Calculated properties

r²SCAN predicts that Er3BeCrS7 (space group P63) has a vibrational entropy S_vib at T = 50 K of 34 J/(mol K), a vibrational entropy S_vib at T = 100 K of 104 J/(mol K), a vibrational entropy S_vib at T = 200 K of 238 J/(mol K), a vibrational entropy S_vib at T = 298 K of 337 J/(mol K), a vibrational entropy S_vib at T = 600 K of 533 J/(mol K) and a vibrational entropy S_vib at T = 1000 K of 683 J/(mol K).
r²SCAN gives NaGdRe4O16·4H2O (space group P-4n2) a vibrational entropy S_vib at T = 50 K of 112 J/(mol K), a vibrational entropy S_vib at T = 100 K of 265 J/(mol K), a vibrational entropy S_vib at T = 200 K of 520 J/(mol K), a vibrational entropy S_vib at T = 298 K of 721 J/(mol K), a vibrational entropy S_vib at T = 600 K of 1156 J/(mol K) and a vibrational entropy S_vib at T = 1000 K of 1527 J/(mol K).
r2SCAN+rVV10 predicts that Ca4GeSe5 (space group I4) has a vibrational entropy S_vib at T = 50 K of 41 J/(mol K), a vibrational entropy S_vib at T = 100 K of 132 J/(mol K), a vibrational entropy S_vib at T = 200 K of 273 J/(mol K), a vibrational entropy S_vib at T = 298 K of 366 J/(mol K), a vibrational entropy S_vib at T = 600 K of 536 J/(mol K) and a vibrational entropy S_vib at T = 1000 K of 663 J/(mol K).
r²SCAN gives barium selenate (BaSeO4) (space group P21/c) a vibrational entropy S_vib at T = 50 K of 18.6 J/(mol K), a vibrational entropy S_vib at T = 100 K of 53.4 J/(mol K), a vibrational entropy S_vib at T = 200 K of 108.6 J/(mol K), a vibrational entropy S_vib at T = 298 K of 150.6 J/(mol K), a vibrational entropy S_vib at T = 600 K of 238.8 J/(mol K) and a vibrational entropy S_vib at T = 1000 K of 310.8 J/(mol K). In the lab, BaSeO4 (Pnma) shows a standard entropy of 175.73 J/(mol K).